With r²SCAN, we obtain for Pd2Ag6Au (space group P42/mnm, #136) a zz component of the Pd electric-field-gradient tensor in its principal axis system of 1.17 ×10²¹ V/m², an absolute value of the nuclear quadrupole coupling constant of palladium of 18.6 MHz and a frequency of the uppermost Pd NQR line of 5.57 MHz.